r2SCAN meta-GGA gives monoclinic ScTaO₄ (C2/c) an average distance from Ta to its 4 nearest neighbors of 1.908 Å.